Formula  Space group  Theory  Width of the hyperbolic frequency range [eV]  Average interband dielectric loss factor ε″ over the 800–2500 nm band
MnIO2  R-3m  r²SCAN+U  0.64  15
Ca2SbSe  C2/m, no. 12  r²SCAN+rVV10  0.96  4.9
Ca3Hg2In  P4/mmm, no. 123  r²SCAN  0.00  20
MgIn  Pmma, no. 51  r²SCAN  0.00  54
ScMg3Pd2  Pmc2_1, no. 26  r²SCAN  0.00  46
Mg2Al17  R-3m, no. 166  r²SCAN  0.00  96
Y2Pd4Ga3Sn  P-4m2, no. 115  r²SCAN  0.00  39
BaLa2Zn3  P4/mmm  r²SCAN  0.00  34
TiV5Ir2  P-4m2  r²SCAN  0.00  62
Ba2Mg4In3Sn  P-4m2, no. 115  r²SCAN  0.00  25
Ag5Zn2Ga4  C2/m, no. 12  r²SCAN  0.00  63
LaNiRhGaAs  P4/nmm, no. 129  r²SCAN  0.00  27
La2RhAu3Ga4  P-4m2, no. 115  r²SCAN  0.00  42
SrPd3Si  P4/nmm, no. 129  r²SCAN  0.00  31
CaRuSi3  I4mm  r²SCAN  0.00  50
CaPd2Bi3  Pmc2_1, no. 26  r²SCAN+rVV10  0.00  50